Computed values

When Cs₂W₃O₁₂Te [P6₃, No. 173] is calculated with at 0 K, r²SCAN+rVV10, the largest clamped electro-optic coefficient is 11.21 pm/V, the highest clamped EO figure of merit n³r is 82.7 pm/V and the maximum clamped electro-optic figure of merit n³r/ε (ε along the field) is 8.08 pm/V.